We ran r2SCAN on X2-Er2SiO5 [C2/c] and found that its wavenumber of the most intense infrared band is 977 cm-1, its integrated intensity of the strongest infrared absorption band is 870 km/mol, its combined IR intensity of all vibrational modes is 6029 km/mol and its highest polar LO phonon frequency is 1058 cm-1. When In6ReO12 [R-3] is calculated with r²SCAN and HSE06, the wavenumber of the most intense infrared band is 308 cm-1, the integrated intensity of the strongest infrared absorption band is 4142 km/mol, the combined IR intensity of all vibrational modes is 18541 km/mol and the highest polar LO phonon frequency is 707 cm-1. We ran r2SCAN on monoclinic barium disilicate [No. 15] and found that its wavenumber of the most intense infrared band is 1000 cm-1, its integrated intensity of the strongest infrared absorption band is 643 km/mol, its combined IR intensity of all vibrational modes is 5399 km/mol and its highest polar LO phonon frequency is 1182 cm-1. When orthorhombic MgCa3Te4 [No. 65] is calculated with r²SCAN+rVV10 and r²SCAN, the wavenumber of the most intense infrared band is 139 cm-1, the integrated intensity of the strongest infrared absorption band is 539 km/mol, the combined IR intensity of all vibrational modes is 2607 km/mol and the highest polar LO phonon frequency is 241 cm-1. When tetragonal BiInPd2Zr2 [No. 122] is calculated with r2SCAN, the wavenumber of the most intense infrared band is 183 cm-1, the integrated intensity of the strongest infrared absorption band is 484 km/mol, the combined IR intensity of all vibrational modes is 1123 km/mol and the highest polar LO phonon frequency is 206 cm-1. When monoclinic IrAg3F7 [No. 8] is calculated with PBEsol+U, the wavenumber of the most intense infrared band is 538 cm-1, the integrated intensity of the strongest infrared absorption band is 455 km/mol, the combined IR intensity of all vibrational modes is 2015 km/mol and the highest polar LO phonon frequency is 581 cm-1. When Ba2La(CO3)3F [P21/m] is calculated with r2SCAN, the wavenumber of the most intense infrared band is 1424 cm-1, the integrated intensity of the strongest infrared absorption band is 3317 km/mol, the combined IR intensity of all vibrational modes is 11494 km/mol and the highest polar LO phonon frequency is 1552 cm-1. We ran r2SCAN on cubic PtGeTe [No. 198] and found that its wavenumber of the most intense infrared band is 211 cm-1, its integrated intensity of the strongest infrared absorption band is 408 km/mol, its combined IR intensity of all vibrational modes is 813 km/mol and its highest polar LO phonon frequency is 226 cm-1. When monoclinic CuLaSe2 [No. 14] is calculated with r2SCAN, the wavenumber of the most intense infrared band is 152 cm-1, the integrated intensity of the strongest infrared absorption band is 119 km/mol, the combined IR intensity of all vibrational modes is 963 km/mol and the highest polar LO phonon frequency is 213 cm-1. When orthorhombic CuYS2 [No. 19] is calculated with r2SCAN, the wavenumber of the most intense infrared band is 197 cm-1, the integrated intensity of the strongest infrared absorption band is 527 km/mol, the combined IR intensity of all vibrational modes is 1817 km/mol and the highest polar LO phonon frequency is 364 cm-1. We ran r2SCAN on orthorhombic GaCa3As3 [No. 62] and found that its wavenumber of the most intense infrared band is 182 cm-1, its integrated intensity of the strongest infrared absorption band is 702 km/mol, its combined IR intensity of all vibrational modes is 2553 km/mol and its highest polar LO phonon frequency is 267 cm-1. We ran r²SCAN+rVV10 and r²SCAN on orthorhombic PdBaS2 [No. 63] and found that its wavenumber of the most intense infrared band is 273 cm-1, its integrated intensity of the strongest infrared absorption band is 223 km/mol, its combined IR intensity of all vibrational modes is 872 km/mol and its highest polar LO phonon frequency is 334 cm-1. When KNaC2 [Pnma] is calculated with r2SCAN, the wavenumber of the most intense infrared band is 227 cm-1, the integrated intensity of the strongest infrared absorption band is 230 km/mol, the combined IR intensity of all vibrational modes is 737 km/mol and the highest polar LO phonon frequency is 1891 cm-1. When monoclinic La2OS2 [No. 14] is calculated with r2SCAN, the wavenumber of the most intense infrared band is 369 cm-1, the integrated intensity of the strongest infrared absorption band is 413 km/mol, the combined IR intensity of all vibrational modes is 3708 km/mol and the highest polar LO phonon frequency is 438 cm-1. We ran r2SCAN on trigonal GaBiTeO6 [No. 149] and found that its wavenumber of the most intense infrared band is 499 cm-1, its integrated intensity of the strongest infrared absorption band is 1987 km/mol, its combined IR intensity of all vibrational modes is 8516 km/mol and its highest polar LO phonon frequency is 724 cm-1. We ran PBEsol+U on monoclinic lanthanum vanadium trioxide and found that its wavenumber of the most intense infrared band is 363 cm-1, its integrated intensity of the strongest infrared absorption band is 876 km/mol, its combined IR intensity of all vibrational modes is 5261 km/mol and its highest polar LO phonon frequency is 660 cm-1.